Calculated properties

tetragonal barium gold oxide (Ba5Au2O8) (I4/mmm, no. 139), temperature: 300 K / DFT-r2SCAN / frequency below which heat is carried in 100 nm grains (50%) 66 cm-1 / frequency below which heat is carried in 100 nm grains (90%) 348 cm-1
orthorhombic molybdenum oxide (Mo2O5) (Pmmn, no. 59), temperature: 300 K / r2SCAN+U+rVV10 / frequency below which heat is carried in 100 nm grains (50%) 107 cm-1 / frequency below which heat is carried in 100 nm grains (90%) 517 cm-1
monoclinic strontium tin oxide (Sr2Sn3O8) (C2/m, no. 12), temperature: 300 K / DFT-r2SCAN / frequency below which heat is carried in 100 nm grains (50%) 74 cm-1 / frequency below which heat is carried in 100 nm grains (90%) 188 cm-1
triclinic MnAl2Se3S (P1, no. 1), temperature: 300 K / DFT-r2SCAN / frequency below which heat is carried in 100 nm grains (50%) 51 cm-1 / frequency below which heat is carried in 100 nm grains (90%) 113 cm-1
rhombohedral zinc chromium vanadium oxide (Zn2CrV3O8) (R-3, no. 148), temperature: 300 K / r2SCAN+U / frequency below which heat is carried in 100 nm grains (50%) 106 cm-1 / frequency below which heat is carried in 100 nm grains (90%) 249 cm-1
triclinic Na4GeO4 (P-1, no. 2), temperature: 300 K / DFT-r2SCAN / frequency below which heat is carried in 100 nm grains (50%) 75 cm-1 / frequency below which heat is carried in 100 nm grains (90%) 193 cm-1
hexagonal indium telluride (InTe) (P-6m2, no. 187), temperature: 600 K / r2SCAN+rVV10 / frequency below which heat is carried in 100 nm grains (50%) 35 cm-1 / frequency below which heat is carried in 100 nm grains (90%) 62 cm-1
hexagonal La4MnOS6 (P6_3mc, no. 186), temperature: 300 K / DFT-r2SCAN / frequency below which heat is carried in 100 nm grains (50%) 57 cm-1 / frequency below which heat is carried in 100 nm grains (90%) 199 cm-1
monoclinic LiYSiO4 (P2_1/c, no. 14), temperature: 600 K / DFT-r2SCAN / frequency below which heat is carried in 100 nm grains (50%) 86 cm-1 / frequency below which heat is carried in 100 nm grains (90%) 226 cm-1
tetragonal copper magnesium gallium sulfide (CuMg2GaS4) (I-42m, no. 121), temperature: 300 K / DFT-r2SCAN / frequency below which heat is carried in 100 nm grains (50%) 58 cm-1 / frequency below which heat is carried in 100 nm grains (90%) 151 cm-1
monoclinic lutetium nickel oxide (LuNiO3) (P2_1/c, no. 14), temperature: 300 K / r2SCAN+U / frequency below which heat is carried in 100 nm grains (50%) 74 cm-1 / frequency below which heat is carried in 100 nm grains (90%) 273 cm-1
rhombohedral barium aluminum tantalum oxide (Ba2AlTaO6) (R-3m, no. 166), temperature: 600 K / DFT-r2SCAN / frequency below which heat is carried in 100 nm grains (50%) 65 cm-1 / frequency below which heat is carried in 100 nm grains (90%) 312 cm-1
NiPtO3 (R-3), at 600 K / r2SCAN+U / frequency below which heat is carried in 100 nm grains (50%) 90 cm-1 / frequency below which heat is carried in 100 nm grains (90%) 185 cm-1
La3AlS6 (Cmc21), at 300 K / r2SCAN+rVV10 / frequency below which heat is carried in 100 nm grains (50%) 46 cm-1 / frequency below which heat is carried in 100 nm grains (90%) 126 cm-1
Y-211 (BaY2CuO5), temperature: 300 K / DFT-r2SCAN / frequency below which heat is carried in 100 nm grains (50%) 65 cm-1 / frequency below which heat is carried in 100 nm grains (90%) 249 cm-1
monoclinic CuGeO3 (P2_1/c, no. 14), temperature: 300 K / DFT-r2SCAN / frequency below which heat is carried in 100 nm grains (50%) 100 cm-1 / frequency below which heat is carried in 100 nm grains (90%) 257 cm-1